First-principles data

r2SCAN+rVV10 gives C20H34N4O8 (space group P-1) a volume of 7.9 Å³ per atom.